Calculated properties

r2SCAN gives Na2B5C2N3 in C2 a rigidity modulus of 75 GPa and an elastic modulus of 184 GPa.
r²SCAN with spin–orbit coupling gives YCuS2 in P2/m a spin-splitting energy ΔE (VB) of 0.00 meV, a linear-in-k valence-band spin-splitting parameter of 0.00 eV Å, a conduction band spin-splitting energy of 0.00 meV and a spin-splitting coefficient α_CB of 0.00 eV Å.
r2SCAN gives Cu2O3Zn2 in P6_3/mmc, no. 194 an atomic volume of 10 Å3/atom.
r2SCAN gives CaLaPt4 in F-43m, no. 216 a DOS(E_F) of 0.78 per eV per atom.
r2SCAN predicts that MAX-phase CGaV2(10-10) surface (terminated by a half-occupied layer of C, with V2Ga beneath) has a surface energy of 2.9 J/m².
PBEsol predicts that Cd2STe in R3m, no. 160 has a min. optical phonon freq. at Γ (imag. as negative) of 32.71 cm^-1, a κ_l,avg (300 K) of 4.610 W/mK, a lattice thermal conductivity perpendicular to the c axis at room temperature of 4.718 W/mK, a κ_ph ∥ c at room temperature of 4.396 W/mK and an average κ_L at room temperature (isotopically pure) of 4.687 W/mK.
r2SCAN gives GeIn4La5 in P4/mmm, no. 123 a hyperbolic bandwidth of 0.00 eV and an average interband ε₂ between 800 and 2500 nm of 39.
r2SCAN predicts that Co6Ga6Sc in Immm, no. 71 has a total magnetic moment per atom of 0.0 Bohr magnetons per atom.